crystal	theory	remark	r2SCAN+U phonon thermal conductivity in the a direction at 300 K from Boltzmann transport theory [W m⁻¹ K⁻¹]	lattice thermal conductivity along the b axis at 300 K (BTE, r2SCAN+U) [W m⁻¹ K⁻¹]	lattice thermal conductivity along the c axis at 300 K (BTE, r2SCAN+U) [W m⁻¹ K⁻¹]	largest eigenvalue of κ_lat (r2SCAN+U, phonon BTE, T = 300 K) [W m⁻¹ K⁻¹]	directionally averaged isotopically pure lattice thermal conductivity κ_lat at 300 K from the Boltzmann transport equation with r²SCAN+U [W m⁻¹ K⁻¹]
double perovskite Sr2NiUO6	r2SCAN+U	without scattering by spins	3.35	3.02	3.22	3.42	3.22